[r²SCAN+rVV10] monoclinic GaHg₅P₂O in P2₁/c: magnetic moment = 0.00 μB/atom
[r2SCAN meta-GGA] GdNbSiN4 in Fddd (remark: the magnetic order is undecided): magnetic moment = 0.00 μB/atom
[r2SCAN meta-GGA] monoclinic Co₂Cu₂Ni₃ in C2/m: magnetic moment = 0.78 μB/atom
[r2SCAN meta-GGA] tetragonal ordered Hg₀.₂₅Cd₀.₅Zn₀.₂₅O in I4̄: magnetic moment = 0.00 μB/atom
[r²SCAN+rVV10] trigonal ordered VS₀.₅SeTe₀.₅ in P3m1: magnetic moment = 0.40 μB/atom
[r2SCAN meta-GGA] hexagonal InErO₃ in P6₃cm (remark: 4f moments left out): magnetic moment = 0.00 μB/atom
[r2SCAN meta-GGA] hexagonal Mn₆LuGe₆ in P6/mmm: magnetic moment = 0.00 μB/atom
[r²SCAN+rVV10] monoclinic CrTeSe₄ in P2/m: magnetic moment = 0.36 μB/atom
[r2SCAN meta-GGA] hexagonal RuK₂O₃ in P6₃/m: magnetic moment = 0.00 μB/atom
[r2SCAN meta-GGA] tetragonal Be₂BaN₂ in I4/mcm: magnetic moment = 0.00 μB/atom
[r²SCAN+U] monoclinic U₂Ba₃O₇ in C2: magnetic moment = 0.33 μB/atom
[r2SCAN meta-GGA] tetragonal CuPt₅Rh₄ in P4/mmm: magnetic moment = 0.05 μB/atom
[r²SCAN+U] orthorhombic Ti₂Ni₂SrO₇ in Fmm2: magnetic moment = 0.00 μB/atom
[r²SCAN+U] tetragonal MnRb₂CsO₄ in I4̄2m: magnetic moment = 0.00 μB/atom
[r²SCAN+U] monoclinic Co₂Cu₄YCaSr₄O₁₄ in C2/m: magnetic moment = 0.28 μB/atom
[r²SCAN+rVV10] monoclinic V₄Pd₃Te₁₆ in C2/m: magnetic moment = 0.01 μB/atom
[r²SCAN+rVV10] triclinic C₁₀H₁₀Br₂Cl₄CuN₂ in P1̄: magnetic moment = 0.03 μB/atom
[r²SCAN+U] cubic USrF₆ in Fm3̄m: magnetic moment = 0.25 μB/atom
[r²SCAN+U] orthorhombic FeMnO₃ in Ibca (remark: the magnetic order is undecided): magnetic moment = 0.00 μB/atom
[r2SCAN meta-GGA] rhombohedral Ti₁₄Zr₂ScAuCd₁₄O₄₈ in R3: magnetic moment = 0.00 μB/atom
[r²SCAN+rVV10] monoclinic C₁₂H₉Cl₅FeN₃P₃ in P2₁/m: magnetic moment = 0.00 μB/atom
[DFT-LDA] cubic MnS₂ (manganese disulfide) in Pa3̄: magnetic moment = 0.33 μB/atom
[r2SCAN meta-GGA] Mn2Pt9Cu in P4/mmm: magnetic moment = 0.00 μB/atom
[r2SCAN meta-GGA] tetragonal Pt₉Co₂Mn in P4/mmm: magnetic moment = 0.89 μB/atom